Computed values

Task: estimate the r2SCAN+rVV10 result for the barium molybdenum telluride BaMo3Te3 [#176].
Answer: unit cell volume 363.2 Å³ and number of atoms in the cell 14